Calculated properties

Rb2TiBr6 (Fm-3m) / r2SCAN+SOC / spin splitting ΔE_VB 0.00 meV / valence-band spin-splitting coefficient α 0.00 eV Å / conduction band spin-splitting energy 0.00 meV / conduction-band spin-splitting constant α 0.00 eV Å
NbPt5Zn4 (P4/mmm) / r2SCAN / CIELAB lightness L* 82 / a* (CIELAB colour) 0.00 / color parameter b* 7 / metric chroma C*_ab 7
GeAsTe3 (P-31m) / r2SCAN+rVV10 / phonon free energy at 50 K 19 meV atom⁻¹ / phonon free energy at 100 K 12 meV atom⁻¹ / phonon free energy at 200 K -18 meV atom⁻¹ / phonon free energy at 298 K -59 meV atom⁻¹ / phonon free energy at 600 K -229 meV atom⁻¹ / phonon free energy at 1000 K -514 meV atom⁻¹
V₃CuPb₄O₁₂ (P3̄, #147) / HSE06 / atomic volume 16.3 Å³/atom